DFT results

Formula  Space group  Functional  Remark  Result
NbVRh2In  I4mm, no. 107  PET-MAD-S 1.6 (machine-learned potential)  -  unit cell volume 158.2 Å³; number of atoms in the cell 10
LaTiCu2Ga  I-4m2, no. 119  r2SCAN+SOC  -  unit cell volume (10 atoms) 185.6 Å³
KLiWO4  I-4, no. 82  WC  -  unit cell volume 269.8 Å³; number of atoms in the cell 14
Se2S  P1  MACE-MPA-0+D3(BJ) (machine-learned potential)  doubtful: it relaxed to a cell whose proportions differ from the given one's by over 8%  unit cell volume (Z = 1) 83.39 Å³
Na2AcAlH8  P2/m, no. 10  r2SCAN  -  unit cell volume 139.2 Å³; number of atoms in the cell 12
Y3Sc5O4  C2, no. 5  HSE06  -  unit cell volume (Z = 2) 414.9 Å³
Ca3La2Ag3TiF18  P1  PBE0  -  unit cell volume (27 atoms) 360.2 Å³; volume per atom 13.34 Å³
K2Tl2Te2S  C2/m, no. 12  r2SCAN+rVV10  -  unit cell volume (Z = 2) 502.2 Å³; volume per atom 35.87 Å³